| crystal | symmetry | functional | colour CIELAB (L*) | colour CIELAB (a*) | colour CIELAB (b*) | colour CIELAB (C*) |
|---|---|---|---|---|---|---|
| monoclinic Sc<sub>6</sub>GeP<sub>2</sub>S<sub>3</sub> | C2/m | DFT (r2SCAN) | 66 | 0.00 | 2 | 2 |
| tetragonal MgRh<sub>3</sub>Ga<sub>2</sub> | P4/mmm | DFT (r2SCAN) | 76 | 0.00 | 1 | 1 |
| cubic Rh<sub>3</sub>VS<sub>4</sub> | P-43m | DFT (r2SCAN) | 68 | 4 | -10 | 11 |
| monoclinic SrAu<sub>2</sub>Sn<sub>2</sub> | P2<sub>1</sub>/m | DFT (r2SCAN) | 76 | 7 | 2 | 7 |
| NiAu3 | P4/mmm | DFT (r2SCAN) | 84 | 1 | 5 | 6 |
| Mg2RhAl4Ge2 | I4/mmm | DFT (r2SCAN) | 78 | 0.00 | -8 | 8 |
| cubic ScRh<sub>2</sub> | Fd-3m | DFT (r2SCAN) | 88 | -3 | 0.00 | 3 |
| hexagonal TiRhSi | P-62m | DFT (r2SCAN) | 76 | 5 | -1 | 5 |